Computed values

According to r2SCAN, tetragonal Li2CaPuF8 (I-4) has a theoretical band gap Eg of 1.97 eV.
At the MS-PBEl level, chalcopyrite CuBSe2 (under uniaxial strain of -3% in the [110] direction) shows a theoretical band gap Eg of 1.80 eV.
At the r2SCAN+SOC level, rhombohedral Sc2TeS (R3m) shows a theoretical band gap Eg of 0.00 eV.
At the PBEsol level, monoclinic Zn3HgV4O14 (C2) shows a theoretical band gap Eg of 1.86 eV.
At the HSE06 level, triclinic C20H15N3O2 (P-1) shows a theoretical band gap Eg of 3.26 eV.
At the HSE06 level, Ba2ThRuO6 (C2/m) shows a theoretical band gap Eg of 1.83 eV.
At the HSE06 level, orthorhombic Ni2Pt (Cmcm) shows a theoretical band gap Eg of 0.00 eV.
At the HSE06 level, LaZrS3 (Pnma) shows a theoretical band gap Eg of 0.00 eV.
According to HSE06, orthorhombic BaLa2In2Se7 (Pbam) has a theoretical band gap Eg of 1.60 eV.
At the HSEsol level, NiO (Fm-3m) shows a theoretical band gap Eg of 4.43 eV. Measurements on it find a band gap of 3.7 eV (rock salt).
According to PBE0, antifluorite K2O (Fm-3m) has a theoretical band gap Eg of 3.83 eV.
At the HSE06 level, K2ZrI4Cl2 (C2/m) shows a theoretical band gap Eg of 2.62 eV.
At the r2SCAN level, tetragonal Ti4NbBi4 (I4/m) shows a theoretical band gap Eg of 0.00 eV.
At the HSE06 level, trigonal Cs3AcV2O8 (P-3m1) shows a theoretical band gap Eg of 5.14 eV.
According to r2SCAN, PtZnGe (Pnma) has a theoretical band gap Eg of 0.00 eV.
At the r2SCAN level, Sr2Pt4ZnAl3 (P-4m2) shows a theoretical band gap Eg of 0.00 eV.
At the HSE06 level, orthorhombic MgAgZn2Se4 (Fmm2) shows a theoretical band gap Eg of 0.00 eV.
At the PBEsol+DMFT level, NiAg2CuIn2 (P3m1) shows a theoretical band gap Eg of 0.00 eV.
At the r2SCAN level, monoclinic Sr2GaAl2 (C2/m) shows a theoretical band gap Eg of 0.00 eV.
At the HSE06 level, monoclinic Cs2U3TaO12 (C2/m) shows a theoretical band gap Eg of 2.86 eV.
According to r2SCAN+rVV10, Sb3TeCl7 (Cm) has a theoretical band gap Eg of 2.18 eV.
According to r2SCAN, chromatite (calcium chromate) has a theoretical band gap Eg of 2.60 eV.
According to HSEsol, Fe3Al2Si3O12 (Ia-3d) has a theoretical band gap Eg of 3.69 eV.
At the HSE06 level, LiBiMgO4 (Imma) shows a theoretical band gap Eg of 2.64 eV.
At the r2SCAN level, trigonal Ta4Ti2C3 (P31m) shows a theoretical band gap Eg of 0.00 eV.
According to HSE06, a random alloy of Sr4Ir0.25Pd0.75O6 (R-3c) has a theoretical band gap Eg of 1.66 eV.
According to r2SCAN, monoclinic Ag5F (Cm) has a theoretical band gap Eg of 0.00 eV.
According to HSEsol, tetragonal TaNbCu3Al3 (P4mm) (+1.5% equibiaxial strain in (001)) has a theoretical band gap Eg of 0.00 eV.
According to HSE06, monoclinic KGaCl3 (P21/c) has a theoretical band gap Eg of 5.26 eV.
According to HSE06, tetragonal Ac2Mn2O3Se2 (I4/mmm) has a theoretical band gap Eg of 2.68 eV.
At the HSE06 level, triclinic YTa3O9 (P1) shows a theoretical band gap Eg of 4.54 eV.
According to HSEsol, rhombohedral CuIn26As26I (R3m) has a theoretical band gap Eg of 0.29 eV.